DFT results

## magnesium copper silicide (Mg2Cu3Si) [#194]
r2SCAN meta-GGA results
phonon energy below which half of the resistivity at 77 K lies: 17 meV